Calculated properties

Compound & Space group & Functional & Largest magnitude of the magnetisation integrated over one Mo-centred atomic sphere [μ_B] \\
\hline
CsIn$_{2}$MoF$_{8}$ & P$\bar{1}$ & HSE06 & 1.75 \\